First-principles data

MACE-MPA-0 (machine-learned potential) run on Pb4CdTe3S2 (Imm2) finished: volume of the conventional unit cell (20 atoms) = 619.3 Å³
GGA-PBEsol run on orthorhombic Ca3MgSO3 (No. 38) finished: unit cell volume (16 atoms) = 235.4 Å³
HSE run on BaIr2Pd (R3m) finished: unit-cell volume (hexagonal axes, Z = 3) = 275.7 Å³, volume per atom = 22.98 Å³
GGA-PBEsol run on Ca4BiSe2Cl (I4/mmm) finished: unit-cell volume = 435.8 Å³, number of atoms in the cell = 16
GGA-PBEsol run on tetragonal SrZr3O6 (No. 123) finished: conventional cell volume = 137.0 Å³, number of atoms in the cell = 10, volume per atom = 13.70 Å³
r²SCAN run on CuAlTe2 (I-42d) finished: volume of the conventional unit cell = 438.6 Å³, number of formula units Z = 4
GGA-PBEsol run on MnCoNi (P3m1) finished: unit cell volume (Z = 1) = 32.22 Å³
GGA-PBEsol run on monoclinic FeCoMn4 (No. 11) (remark: doubtful) finished: unit cell volume (12 atoms) = 125.6 Å³
r2SCAN+rVV10 run on orthorhombic AgHgSBr (No. 26) finished: unit-cell volume = 211.0 Å³, number of atoms in the cell = 8
r²SCAN run on cubic ScPd7 (No. 225) finished: cell volume V = 489.6 Å³, number of formula units Z = 4
AM05 run on Heusler CrFe2Ga (No. 225) finished: unit cell volume (16 atoms) = 175.5 Å³
r²SCAN run on orthorhombic SrLaAgSe3 (No. 63) finished: unit cell volume = 667.3 Å³, number of atoms in the cell = 24
GGA-PBEsol run on monoclinic ordered ZnTe0.5S0.5 (No. 8) finished: cell volume V = 374.0 Å³, number of atoms in the cell = 16, volume per atom = 23.38 Å³
r2SCAN+rVV10 run on monoclinic CuSbTe2 (No. 12) finished: conventional cell volume (16 atoms) = 442.6 Å³
GGA-PBEsol run on Mn2VSi (F-43m) (remark: doubtful) finished: unit cell volume = 182.5 Å³, number of formula units Z = 4
r2SCAN+rVV10 run on Ta2RhIrSn2 (I-42d) finished: volume of the conventional unit cell = 466.8 Å³, number of atoms in the cell = 24, volume per atom = 19.45 Å³
r²SCAN run on cubic ordered Mg0.25Zn0.75Te (No. 215) finished: conventional cell volume = 239.0 Å³, number of atoms in the cell = 8
HSE run on LaAuZn2In (F222) finished: unit-cell volume (20 atoms) = 435.5 Å³
PET-OMat-S (machine-learned potential) run on tetragonal V5Se4 (No. 87) finished: volume of the conventional unit cell (Z = 2) = 289.0 Å³
r²SCAN run on monoclinic RbOsO4F (No. 12) finished: unit-cell volume (Z = 4) = 632.2 Å³, volume per atom = 22.58 Å³
r²SCAN run on rhombohedral AuScO2 (No. 166) finished: unit-cell volume (hexagonal axes, 12 atoms) = 165.6 Å³, volume per atom = 13.80 Å³
GGA-PBE run on orthorhombic ordered In0.5Ga0.25Al0.25N (No. 39) finished: cell volume (32 atoms) = 429.4 Å³
r²SCAN run on cubic SmRh3 (No. 221) finished: cell volume = 66.76 Å³, number of formula units Z = 1, volume per atom = 16.69 Å³
GGA-PBE run on rhombohedral Cd2SeTe (No. 166) finished: volume of the unit cell (hexagonal axes) = 314.9 Å³, number of formula units Z = 3, volume per atom = 26.24 Å³
r²SCAN run on La2NiIn5Ga5 (I-4m2) finished: unit cell volume = 598.8 Å³, number of formula units Z = 2
r²SCAN run on Mo12NiSi3 (Fm-3) finished: unit cell volume (Z = 4) = 928.0 Å³
r²SCAN run on cubic Y13Co6 (No. 204) finished: conventional cell volume = 967.5 Å³, number of atoms in the cell = 38, volume per atom = 25.46 Å³
r²SCAN run on LaNb2B6 (Cmmm) finished: unit-cell volume = 209.7 Å³, number of atoms in the cell = 18
r²SCAN run on cubic BaSrLiRuO6 (No. 216) finished: volume of the conventional unit cell (40 atoms) = 498.1 Å³
PET-OMat-S (machine-learned potential) run on GdMnO3 (Pnma) (remark: not the ground state) finished: unit cell volume = 240.2 Å³, number of formula units Z = 4
GGA-PBEsol run on tetragonal LuCu2O4 (No. 88) finished: cell volume V = 292.6 Å³, number of atoms in the cell = 28
GGA-PBEsol run on orthorhombic Ba3HfZr2O9 (No. 65) finished: unit cell volume (Z = 2) = 437.8 Å³